Calculated properties

Hf3B (space group Cmcm, No. 63)
functional: DFT-r2SCAN
conventional cell volume (16 atoms): 285.9 Å³

Hf5GaSn3 (space group P63/mcm)
functional: DFT-r2SCAN
unit-cell volume: 371.7 Å³
number of formula units Z: 2
volume per atom: 20.65 Å³

InAl3SbAs3 (space group P3m1, No. 156)
functional: AM05
unit-cell volume: 208.1 Å³
number of formula units Z: 1

TiNb3Al12 (space group Im-3m, No. 229)
functional: DFT-r2SCAN
unit-cell volume (Z = 2): 499.3 Å³
volume per atom: 15.60 Å³

K4AuOCl (space group Cmcm, No. 63)
functional: r²SCAN+rVV10
conventional cell volume (28 atoms): 830.8 Å³

C26H26Br2N2Te3 (space group P-1)
functional: r²SCAN+D3(BJ)
cell volume V (Z = 2): 1334 Å³

Y3Ag4Al2 (space group C2/m, No. 12)
functional: DFT-r2SCAN
unit cell volume: 391.9 Å³
number of atoms in the cell: 18

VNbCo6 (space group P-6m2, No. 187)
functional: rVV10
cell volume V: 93.14 Å³
number of atoms in the cell: 8
volume per atom: 11.64 Å³

Tl2O3 (space group Ia-3, No. 206)
functional: PBE0
volume of the unit cell: 1170 Å³
number of atoms in the cell: 80

KNaLi2Be4P4 (space group C2/m, No. 12)
functional: PET-OMAD-S (machine-learned potential)
volume of the unit cell: 384.8 Å³
number of atoms in the cell: 24

InAsO3 (space group R3m, No. 160)
functional: TM
unit-cell volume (hexagonal axes): 234.3 Å³
number of atoms in the cell: 15

Ac2PbSb (space group R-3m, No. 166)
functional: DFT-r2SCAN
unit cell volume (hexagonal axes, 12 atoms): 481.6 Å³

Al2SbP (space group P-4m2, No. 115)
functional: PBE+D3(BJ)
volume of the conventional unit cell: 97.60 Å³
number of formula units Z: 1

Hg2ZnS2Se (space group Imm2, No. 44)
functional: PET-OMat-S (machine-learned potential)
unit cell volume: 308.5 Å³
number of atoms in the cell: 12

Na5CuSbAs (space group R3m, No. 160)
functional: PET-MAD-S 1.6 (machine-learned potential)
cell volume (hexagonal axes): 583.0 Å³
number of formula units Z: 3

MgMnF6 (space group P312, No. 149)
functional: MACE-MPA-0 (machine-learned potential)
volume of the conventional unit cell: 96.80 Å³
number of atoms in the cell: 8
volume per atom: 12.10 Å³

LaBi2ScO6 (space group R3, No. 146)
functional: PET-OMat-S (machine-learned potential)
cell volume V (hexagonal axes): 477.7 Å³
number of atoms in the cell: 30

cubic perovskite SrHfO3
functional: DFT-PBEsol
unit cell volume: 68.57 Å³
number of atoms in the cell: 5

VNiC (space group P-62m)
functional: DFT-PBEsol
unit cell volume: 79.58 Å³
number of atoms in the cell: 9

Zr3ON (space group C2/m)
functional: DFT-r2SCAN
unit cell volume (Z = 4): 289.2 Å³
volume per atom: 14.46 Å³

Au3Ag (space group Pmm2, No. 25)
functional: r²SCAN+SOC
unit cell volume (Z = 1): 69.32 Å³

Ga7N5P2 (space group I-4m2)
functional: DFT-r2SCAN
cell volume (Z = 2): 381.0 Å³

CdZn2WAs4 (space group I-42m, No. 121)
functional: HISS
unit cell volume (Z = 2): 383.5 Å³
volume per atom: 23.97 Å³

Li2CdGeSe3Te (space group Cm, No. 8)
functional: PET-MAD-S 1.6 (machine-learned potential)
conventional cell volume: 416.6 Å³
number of formula units Z: 2

MgPbSSe (space group R3m, No. 160)
functional: PET-OMat-S (machine-learned potential)
conventional cell volume (hexagonal axes): 286.0 Å³
number of formula units Z: 3
volume per atom: 23.83 Å³

InGaO3 (space group R-3, No. 148)
functional: DFT-PBE
conventional cell volume (hexagonal axes): 346.2 Å³
number of formula units Z: 6
volume per atom: 11.54 Å³

Ni2FeCo (space group Pmm2, No. 25)
functional: MEAM (force field)
cell volume (Z = 1): 45.01 Å³
volume per atom: 11.25 Å³

Mg2La3AlO8 (space group Amm2, No. 38)
functional: MACE-MPA-0 (machine-learned potential)
volume of the unit cell (28 atoms): 372.6 Å³
volume per atom: 13.31 Å³

NaRuPb2O6 (space group R3, No. 146)
functional: DFT-PBEsol
unit cell volume (hexagonal axes): 404.7 Å³
number of atoms in the cell: 30

Cs2KBi2Br9 (space group P-3m1, No. 164)
functional: r²SCAN+rVV10
unit-cell volume: 522.9 Å³
number of atoms in the cell: 14

TiMnFeCo (space group F-43m, No. 216)
functional: DFT-r2SCAN
unit-cell volume (Z = 4): 200.0 Å³
volume per atom: 12.50 Å³

GaAs5Se6Te3 (space group P3m1)
functional: MACE-MPA-0+D3(BJ) (machine-learned potential)
cell volume V (15 atoms): 359.9 Å³